First-principles data

When cubic TaZn3 in Pm-3m is calculated with DFT (PBEsol), the unit-cell volume (Z = 1) is 57.83 Å³.
When tetragonal HfIrIn5 in P4/mmm is calculated with PET-MAD-S 1.6 (machine-learned potential), the unit cell volume is 151.8 Å³ and the number of formula units Z is 1.
When tetragonal Cs2AuSn in I-42m is calculated with DFT (PBE), the unit cell volume is 1755 Å³ and the number of formula units Z is 8.
When rhombohedral Pb4SnSe5 in R-3m is calculated with GFN1-xTB (tight binding), the volume of the unit cell (hexagonal axes) is 755.9 Å³ and the number of atoms in the cell is 30.
We ran rVV10 on trigonal GaAlNSb in P3m1 and found that its cell volume (4 atoms) is 79.32 Å³.
When trigonal ZnS in P3m1 is calculated with PET-OMat-S (machine-learned potential), the unit cell volume is 404.2 Å³ and the number of atoms in the cell is 20.
When trigonal Hg2STe in P3m1 is calculated with Stillinger-Weber (force field), the unit cell volume is 116.1 Å³, the number of formula units Z is 1 and the volume per atom is 29.01 Å³.
We ran r2SCAN meta-GGA on cubic Tm3InC in Pm-3m and found that its conventional cell volume is 111.3 Å³ and its number of formula units Z is 1.
When tetragonal LaPtGe in I41md is calculated with r2SCAN meta-GGA, the unit-cell volume (Z = 4) is 276.7 Å³ and the volume per atom is 23.06 Å³.
When FeVO4 in Pnc2 is calculated with r2SCAN+U, the unit cell volume is 120.6 Å³, the number of formula units Z is 2 and the volume per atom is 10.05 Å³.
We ran r2SCAN meta-GGA on Ba2NCl in R-3m and found that its unit cell volume (hexagonal axes, Z = 3) is 332.9 Å³ and its volume per atom is 27.74 Å³.
When monoclinic Mg4AsPN6 in Cm is calculated with r2SCAN meta-GGA, the unit cell volume (Z = 2) is 273.1 Å³.
When cubic Zr5Ru6As6 in Im-3m is calculated with DFT (PBE), the conventional cell volume (34 atoms) is 568.8 Å³.
We ran r2SCAN meta-GGA on hexagonal Sc3Rh2In3 in P-62m and found that its volume of the conventional unit cell is 157.9 Å³ and its number of atoms in the cell is 8.
We ran MACE-MPA-0 (machine-learned potential) on tetragonal Cs4TlCl5 in I4 and found that its cell volume is 846.5 Å³ and its number of formula units Z is 2.
When AuTaNb2O8 in C2/c is calculated with r2SCAN meta-GGA, the unit cell volume is 663.8 Å³ and the number of formula units Z is 4.